Calculated properties

With r2SCAN meta-GGA, we obtain for MnCo4Al3 (Pmmm) a V/N of 12 Å³ per atom. With r²SCAN+rVV10, we obtain for AsTe2 (Pnma) a V/N of 29 Å³ per atom.